Formula, Space group, System, Method, Remark, Result
triclinic HgGe2O5, P-1, -, evGW0@r2SCAN, -, calculated bandgap energy 2.82 eV
orthorhombic Sr3Ni4Cu2P6, Immm, -, r²SCAN, -, average atomic basin volume of strontium from Bader analysis 17.4 Å3; average atomic basin volume of nickel from Bader analysis 12.5 Å3; average atomic basin volume of copper from Bader analysis 12.2 Å3; average atomic basin volume of phosphorus from Bader analysis 20.3 Å3
Cd0.0625Mg0.9375Se/AlAs0.125P0.25Sb0.625 on Cd0.0625Mg0.9375Se(110), -, -, HSE06 + SOC, this method failed a lab check: barrier for electrons, conduction band step from the first layer to the second layer 0.128 eV
sinoite (Si2N2O), -, "In_Si defect, substituted fraction x = 1/16", HSE06, doubtful: it includes the strain energy of another functional's geometry, substitution energy 7.07 eV
KCu2(SO4)2(OH)2, C2/m, -, r²SCAN, -, S-site Vzz 3.27 ×10²¹ V/m²; (Vxx − Vyy)/Vzz at the S site 0.65; modulus of the sulfur nuclear quadrupole coupling e²Qq/h 5.49 MHz; frequency of the uppermost S NQR line 2.93 MHz
monoclinic C7H12O2, P21, -, r2SCAN+rVV10, -, occupation n_2p per C atom 2.9; barycentre of the filled part of the C 2p band referenced to the valence band edge Ev -4.08 eV; occupation n_1s per H atom 0.7; barycentre of the filled part of the H 1s band referenced to the valence band edge Ev -4.20 eV; occupation n_2p per O atom 4.5; barycentre of the filled part of the O 2p band referenced to the valence band edge Ev -3.17 eV
cubic Sr2YTaO6, Fm-3m, -, r²SCAN, -, ΔE_hull 67 meV per atom; cohesive energy (E_coh) 6.67 eV/atom; volumetric mass density 6.19 g cm⁻³; formation energy with SOC -3.402 eV/atom
orthorhombic ScFe4Si2, Pnnm, (130) slab, r²SCAN, -, WF 4.32 eV
La3Ru2Cu4, C2/m, "(010) surface, 8.4 Å film", r2SCAN+SOC, -, DOS near EF (about ±0.2 eV) 0.374 states/eV per atom
trigonal La2Ga6Al, P-3m1, -, r²SCAN, -, volume-normalized absorption cross section of a small nanosphere in water (400–700 nm) 10 μm²/μm³; volume-normalized absorption cross section of a small nanosphere in water (700–1350 nm) 3.3 μm²/μm³
RaPtCl6, R-3m, -, r2SCAN+rVV10, -, volume 25.9 Å^3/atom
orthorhombic Ca2GaAl, Cmcm, -, r²SCAN, -, stiffness matrix element C44 40.7 GPa; stiffness matrix element C55 19.5 GPa; stiffness matrix element C66 30.3 GPa
Nb2SiC, P63/mmc, -, GGA-PBEsol, -, volume 13.6 Å^3/atom
monoclinic Ba2VO(PO4)2, C2/c, "(110) slab, O termination above O and BaO, from the bulk band edges", r2SCAN+U, -, surface ionization energy 5.10 eV
tetragonal MgPd5P, P4/mmm, "neutral V_P defect, under phosphorus-rich conditions", r²SCAN, -, defect formation enthalpy ΔHf 3.88 eV
monoclinic Tl2VI4Cl2, C2/m, -, r2SCAN+U+rVV10, -, ΔE_hull 102 meV per atom; volumetric mass density 5.87 g cm⁻³; formation energy with SOC -0.729 eV/atom
cubic Sc2RuRh, Fm-3m, -, r²SCAN, -, E_form -0.85 eV/atom
monoclinic AgVOF4, P21/c, -, HSE06+D3, -, calculated bandgap energy 3.65 eV
orthorhombic Y3Co3Si7, Amm2, -, r²SCAN, -, unscreened intraband plasma energy 3.44 eV; smallest principal Drude plasma energy ħω_p 2.05 eV; energy of the lowest-lying plasmon 17.34 eV; −ε1/ε2 at 633 nm 0.02; solar absorptance of an opaque sample 44 %; visible transmittance T_vis at a film thickness of 10 nm 24 %
orthorhombic EuZrS3, Pnma, T = 600 K, r²SCAN, -, a-axis lattice thermal conductivity 1.2 W/mK; b-axis lattice thermal conductivity 1.1 W/mK; lattice thermal conductivity along [001] 1.1 W/mK
orthorhombic Cs3Rh2O4, Cmcm, -, r2SCAN shifted to the HSE06 gap, -, static index of refraction (electronic only) 2.64; high-frequency relative permittivity 6.99; optical anisotropy Δn in the long-wavelength limit 1.555; birefringence at a wavelength of 589 nm 0.368; energy at which direct absorption first reaches 1 per micrometre 1.47 eV; calculated absorption onset energy minus bandgap 0.11 eV
monoclinic HgCd5O6, C2/m, -, r2SCAN + SOC, "The undoped crystal's own electrons and holes change the coefficient by 10 μV/K or more up to 10²¹ per cm³ at 300 K, up to 10²¹ at 600 K and up to 10²¹ at 900 K, and the second set's often at heavier doping and lower temperature too. Those values hang on the overlap, and on giving electrons and holes the same relaxation time. r2SCAN can close a real gap", "σ/τ (no doping, third principal direction, T = 300 K) 12 ×10¹⁸ per Ω m s; σ/τ (no doping, third principal direction, T = 600 K) 18 ×10¹⁸ per Ω m s; σ/τ (no doping, third principal direction, T = 900 K) 23 ×10¹⁸ per Ω m s"
tetragonal MgNi8, I4/mmm, -, r²SCAN, -, unscreened intraband plasma energy 5.21 eV; energy of the lowest-lying plasmon 10.76 eV; −ε1/ε2 at 633 nm 0.60; solar absorptance of an opaque sample 30 %; visible transmittance T_vis at a film thickness of 10 nm 22 %; hyperbolic bandwidth 0.00 eV
rhombohedral Bi2Sn3Te2S4, R-3m, -, r2SCAN+rVV10, -, bulk modulus B 37.7 GPa